Computed values

Compound	Symmetry	Functional	Result
AgGaHg2S2Se2	Cm	SevenNet-0+D3(BJ) (machine-learned potential)	formation energy from the elements -0.31 eV atom⁻¹
Cd2Cl12KRbSb2	C2	r²SCAN	calculated direct gap E_g,dir 3.787 eV